Computed values

amorphous P0.7Si0.3O2.35 on GaN
functional: r2SCAN
remark: a learned potential made the glass
density of the insulating layer: 1.936 g cm⁻³
insulator ε_∞: 1.970

alpha-thorium(IV) chloride, (001) facet, 12.8 Å thick layer
functional: r2SCAN
theoretical E_g^dir: 4.207 eV

Cu2MgLa3 in No. 123
functional: r2SCAN
abs(C_Q) for Cu: 1.37 MHz
highest pure quadrupole resonance frequency of copper: 0.687 MHz

B3 beryllium telluride, r2SCAN-optimized structure
functional: QSGW
theoretical E_g (direct): 5.45 eV
measured: smallest direct gap 4.1 eV (zinc blende, 300 K, optical reflection)

MnTe5F in No. 2
functional: rev-vdW-DF2
magnetization M: 0.59 μ_B/atom

Al2MnCr in No. 99, (110) facet, 6.1 Å thick layer
functional: HSEsol
remark: doubtful: it includes the strain energy of another functional's geometry
E_surf: 2.08 J/m2

Sn3Ga2Sr2 in No. 12
functional: r2SCAN
remark: metallic, and in good metals electrons carry most of the heat
ratio of bulk modulus to shear modulus: 1.94
speed of longitudinal sound waves: 3.57 km/s
shear wave velocity: 1.97 km/s
average sound velocity: 2.20 km/s
T_D: 217 K
minimum lattice thermal conductivity κ_min: 0.46 W/m-K

CaMgC2N4 in R-3m
functional: WC
cell volume per atom: 12.7 A^3/atom

Ag2MgSiTe4 in I-4
functional: r2SCAN
E_form: -0.34 eV atom⁻¹

Fe3Pb4O8Br in No. 123
functional: r2SCAN+U shifted to the HSE06 gap
n_o(589 nm): 2.63
RI at 589 nm (along c): 2.60

Nb2Zn3Al in R-3m
functional: r2SCAN
4d-projected electron count per Nb site in the occupied bands: 4.6
occupied Nb 4d band centre relative to E_F: -1.60 eV
3d-projected electron count per Zn site in the occupied bands: 9.9
occupied Zn 3d band centre relative to E_F: -7.51 eV
3p-projected electron count per Al site in the occupied bands: 3.0
occupied Al 3p band centre relative to E_F: -3.43 eV

CoFeV in No. 107
functional: r2SCAN
electronic density of states at the Fermi level N(E_F): 0.77 per eV per atom

RbHgF5 in C2/m
functional: r2SCAN
one-dimensional r.m.s. amplitude of vibration of rubidium atoms at 0 K: 0.056 angstrom
one-dimensional r.m.s. amplitude of vibration of mercury atoms at 0 K: 0.039 angstrom
one-dimensional r.m.s. amplitude of vibration of fluorine atoms at 0 K: 0.079 angstrom

Fm-3m RbF(100) on I-42d MgSiAs2(001)
functional: r2SCAN+rVV10 with HSE06 band edges
E_v(RbF) - E_v(MgSiAs2): -1.90 eV
E_c(RbF) - E_c(MgSiAs2): 4.09 eV

Sm2O2Se in No. 164, at T = 600 K
functional: r2SCAN
ω at 50% κ_ph accumulation (100 nm grains): 88 1/cm
ω at 90% κ_ph accumulation (100 nm grains): 143 1/cm

Ta2NiF12 in No. 2
functional: r2SCAN+U+rVV10 and HSE06
frequency of the strongest IR mode: 558 1/cm
integrated intensity of the strongest infrared absorption band: 957 km/mol
total infrared absorption intensity: 4172 km/mol
highest longitudinal-optic (LO) polar mode frequency: 744 1/cm